{"formula": "TcZr3", "sg": "Immm", "xc": "DFT (r2SCAN)", "volume of the conventional unit cell [Å³]": 164.7, "number of formula units Z": 2}
{"formula": "CeLaZn4", "sg": "Imm2", "xc": "DFT (PBEsol)", "unit cell volume (Z = 2) [Å³]": 245.7}
{"formula": "Cr7Ge", "sg": "Pm-3", "xc": "MS-PBEl", "unit cell volume (8 atoms) [Å³]": 92.20, "volume per atom [Å³]": 11.53}
{"formula": "Au2LiCs", "sg": "I-4m2", "xc": "DFT (PBE)", "cell volume [Å³]": 249.6, "number of formula units Z": 2, "volume per atom [Å³]": 31.20}
{"formula": "Sn12Pt11Sr6", "sg": "Ibam", "xc": "DFT (r2SCAN)", "volume of the unit cell [Å³]": 2727, "number of formula units Z": 4, "volume per atom [Å³]": 23.51}
{"formula": "PtSiSb", "sg": "Pbca", "xc": "r²SCAN+rVV10", "cell volume (24 atoms) [Å³]": 463.7}
{"formula": "As2S2O", "sg": "C2", "xc": "rev-vdW-DF2", "remark": "doubtful", "conventional cell volume (10 atoms) [Å³]": 234.3}
{"formula": "ZnSCl2", "sg": "R3", "xc": "DFT (r2SCAN)", "volume of the unit cell (hexagonal axes, Z = 18) [Å³]": 2054}